First-principles data

Calculations on Rb₂SCl₆ (space group Fm3̄m, #225) with LDA yield a unit cell volume of 865.5 Å³ and a number of atoms in the cell of 36.